DFT results

Task: estimate the PET-OMAD-S (machine-learned potential) result for monoclinic Ga₇Ge₅ (Cm) (remark: doubtful).
Answer: unit cell volume (Z = 2) 432.8 Å³

Task: estimate the PBE result for monoclinic Sc₂Ga₃BN₆ (Cm).
Answer: unit cell volume 274.2 Å³ and number of formula units Z 2

Task: estimate the PET-OMAD-S (machine-learned potential) result for trigonal PbHg₂Se₂Te (P3m1).
Answer: unit cell volume (6 atoms) 155.3 Å³

Q: What does PBEsol give for monoclinic In₅BP₄Sb₂ (Pm)?
A: The unit cell volume (Z = 1) is 304.3 Å³.

Q: What does r²SCANh give for monoclinic Y₂MgZrO₆ (P2₁/c)?
A: The unit cell volume (Z = 2) is 242.6 Å³.

Q: What does r²SCAN give for rhombohedral Lu₃O₄I (R-3m)?
A: The unit cell volume (hexagonal axes) is 393.8 Å³ and the number of formula units Z is 3.

Q: What does MACE-MPA-0+D3(BJ) (machine-learned potential) give for tetragonal CsCaCl₃ (P4/mbm) (remark: doubtful)?
A: The unit cell volume is 315.3 Å³, the number of atoms in the cell is 10 and the volume per atom is 31.53 Å³.

Q: What does r²SCAN+U give for monoclinic KCr₂TiO₈ (C2/m)?
A: The unit cell volume is 370.1 Å³, the number of formula units Z is 2 and the volume per atom is 15.42 Å³.

Q: What does r²SCAN give for full-Heusler VMn₂Si (remark: doubtful)?
A: The unit cell volume (16 atoms) is 208.4 Å³.

Q: What does SevenNet-0 (machine-learned potential) give for trigonal In₂Ga₃AlAs₆ (P3m1)?
A: The unit cell volume (Z = 1) is 307.8 Å³.

Task: estimate the HSE06+D3(BJ) result for In3GaTe2Se2 (Cm).
Answer: unit cell volume 479.6 Å³ and number of atoms in the cell 16

Task: estimate the r²SCAN result for zinc-blende MnTe.
Answer: unit cell volume 251.3 Å³ and number of atoms in the cell 8

Q: What does PBE give for tetragonal PdPb₂ (I4/mcm)?
A: The unit cell volume is 300.7 Å³ and the number of formula units Z is 4.

Q: What does r²SCAN give for monoclinic Nd₂AlGe₂As₄ (C2/m)?
A: The unit cell volume (Z = 4) is 833.0 Å³ and the volume per atom is 23.14 Å³.

Q: What does PET-OMat-S (machine-learned potential) give for SrCo2Ga5 (Immm)?
A: The unit cell volume (16 atoms) is 285.7 Å³.

Q: What does SevenNet-l3i5 (machine-learned potential) give for Zr2TiPt3GeSi2 (Imm2)?
A: The unit cell volume (Z = 2) is 340.0 Å³ and the volume per atom is 18.89 Å³.

Q: What does r²SCAN give for tetragonal V₈O (P4₂/mnm)?
A: The unit cell volume is 223.1 Å³ and the number of formula units Z is 2.

Task: estimate the r²SCAN result for monoclinic CoP₂ (P2₁/c).
Answer: unit cell volume 155.2 Å³, number of formula units Z 4 and volume per atom 12.93 Å³

Task: estimate the PBE result for tetragonal SnGeO₄ (I4₁md).
Answer: unit cell volume 269.3 Å³ and number of formula units Z 4

Q: What does r²SCAN give for BiInF6 (P-3)?
A: The unit cell volume (Z = 3) is 395.4 Å³ and the volume per atom is 16.47 Å³.

Q: What does r²SCAN give for rutile SnO2 (P42/mnm)?
A: The unit cell volume is 72.52 Å³ and the number of atoms in the cell is 6.

Task: estimate the PBEsol result for orthorhombic PtAlIn₃Ga (I2₁2₁2₁).
Answer: unit cell volume 515.2 Å³, number of atoms in the cell 24 and volume per atom 21.47 Å³

Task: estimate the r²SCAN+rVV10 result for cubic Fr₂AgSbBr₆ (Fm-3m).
Answer: unit cell volume 1394 Å³ and number of formula units Z 4

Task: estimate the rev-vdW-DF2 result for AlB3N4 (Pmm2).
Answer: unit cell volume 154.2 Å³ and number of formula units Z 2